Compound & Space group & Theory & Result \\
\hline
Zr2Co2Ni & Immm & EAM (force field) & unit cell volume 150.8 Å³; number of formula units Z 2 \\
CoAlGe & I-4m2 & MACE-MPA-0 (machine-learned potential) & volume of the conventional unit cell (Z = 2) 88.71 Å³ \\
rock-salt SnS & Fm-3m & r2SCAN meta-GGA & cell volume (Z = 4) 196.2 Å³ \\
SrSnF6 & R-3 & rev-vdW-DF2 & unit-cell volume (hexagonal axes, 24 atoms) 321.8 Å³; volume per atom 13.41 Å³ \\
Ge$_{2}$Bi$_{2}$STe$_{4}$ & Cm & DFT-LDA & unit cell volume 540.6 Å³; number of atoms in the cell 18 \\
InGaSe$_{3}$ & Cc & PET-OMat-S (machine-learned potential) & unit cell volume 577.6 Å³; number of atoms in the cell 20 \\
Fe$_{6}$NiPt & Cmmm & r2SCAN meta-GGA & conventional cell volume 197.4 Å³; number of atoms in the cell 16 \\
Hf$_{2}$C & Fd-3m & DFT (PBEsol) & volume of the unit cell 772.3 Å³; number of atoms in the cell 48 \\
CaSeO$_{3}$ & Pnma & DFT (PBE) & cell volume V 300.4 Å³; number of formula units Z 4 \\
Mg2SiO4 & Fd-3m & optB88-vdW & volume of the conventional unit cell 540.7 Å³; number of atoms in the cell 56 \\
NiGa$_{2}$S$_{2}$Se$_{2}$ & C2 & SevenNet-l3i5 (machine-learned potential) & unit cell volume (Z = 2) 312.2 Å³; volume per atom 22.30 Å³ \\
TiCrAlC & P-3m1 & PET-MAD-S 1.6 (machine-learned potential) & unit-cell volume (8 atoms) 99.00 Å³ \\
LuZrTi$_{2}$P$_{2}$ & I4mm & OFR2 & cell volume V 202.2 Å³; number of atoms in the cell 12; volume per atom 16.85 Å³ \\
GeSb$_{2}$SeTe$_{3}$ & R3m & DFT (PBEsol) & cell volume V (hexagonal axes, Z = 3) 581.9 Å³ \\
rock-salt ZrN & Fm-3m & r2SCAN meta-GGA & volume of the unit cell 96.54 Å³; number of formula units Z 4; volume per atom 12.07 Å³ \\
Nb$_{5}$Al & Cmmm & r2SCAN+D3(BJ)-ATM & unit cell volume 209.6 Å³; number of formula units Z 2; volume per atom 17.47 Å³ \\